1. C17H14FeO3 (space group No. 2): r²SCAN+rVV10 distance to the convex hull 218 meV atom⁻¹, cohesion energy 5.21 eV per atom, mass per unit volume 1.60 g cm⁻³